Simulation summary

NiSeS (space group Imma)
functional: r2SCAN+rVV10, quasi-harmonic to first order, at constant pressure, with the electrons' part, if any
heat capacity at constant pressure at 300 K by r2SCAN: 68.4 J/(mol K)

chernovite (yttrium arsenate) (YAsO4)
functional: r2SCAN, quasi-harmonic to first order, at constant pressure, with the electrons' part, if any
heat capacity at constant pressure at 300 K by r2SCAN: 110.4 J/(mol K)
measured: heat capacity = 120.75 J/(mol K) (single crystal, 298.15 K)

AgCuAl2S4 (space group I-4)
functional: r2SCAN, quasi-harmonic to first order, at constant pressure, with the electrons' part, if any
heat capacity at constant pressure at 300 K by r2SCAN: 176.0 J/(mol K)

LiTi4N5 (space group I4/m)
functional: r2SCAN, quasi-harmonic to first order, at constant pressure, with the electrons' part, if any
heat capacity at constant pressure at 300 K by r2SCAN: 186 J/(mol K)

PrGeBi (space group Cmcm)
functional: r2SCAN+rVV10, quasi-harmonic to first order, at constant pressure, with the electrons' part, if any
heat capacity at constant pressure at 300 K by r2SCAN: 75.0 J/(mol K)

ZrTiN (space group I41md)
functional: r2SCAN, quasi-harmonic to first order, at constant pressure, with the electrons' part, if any
heat capacity at constant pressure at 300 K by r2SCAN: 62.4 J/(mol K)

MgCo2O4 (magnesium cobaltite) (space group P4_122)
functional: r2SCAN, quasi-harmonic to first order, at constant pressure, with the electrons' part, if any
heat capacity at constant pressure at 300 K by r2SCAN: 128.1 J/(mol K)

BaMg2Si2O7 (space group Pnma)
functional: r2SCAN, quasi-harmonic to first order, at constant pressure, with the electrons' part, if any
heat capacity at constant pressure at 300 K by r2SCAN: 210 J/(mol K)

Pr3Tm (space group Pm-3m)
functional: r2SCAN, quasi-harmonic to first order, at constant pressure, with the electrons' part, if any
heat capacity at constant pressure at 300 K by r2SCAN: 102.8 J/(mol K)

BeBO3 (space group P2_1/c)
functional: r2SCAN, quasi-harmonic to first order, at constant pressure, with the electrons' part, if any
heat capacity at constant pressure at 300 K by r2SCAN: 65.5 J/(mol K)

B18O21N4 (space group R32)
functional: r2SCAN, quasi-harmonic to first order, at constant pressure, with the electrons' part, if any
heat capacity at constant pressure at 300 K by r2SCAN: 507 J/(mol K)

TiCoNi2 (space group Amm2)
functional: r2SCAN, quasi-harmonic to first order, at constant pressure, with the electrons' part, if any
heat capacity at constant pressure at 300 K by r2SCAN: 94.0 J/(mol K)